crystal	space group	system	method	remark	result
HgCdSeS	R3m	substitutional La on the Hg site, optimal growth conditions for forming the defect	r2SCAN+rVV10 with HSE06 band edges	-	defect formation energy E^f for a mid-gap Fermi level 1.28 eV
amorphous Fe91Ta9	-	-	r2SCAN meta-GGA	a learned potential made the glass	ρ 8.862 g cm⁻³; mean number of nearest neighbours 12.824; bond length averaged over all bonds 2.630 angstrom; formation energy E_f 0.123 eV/atom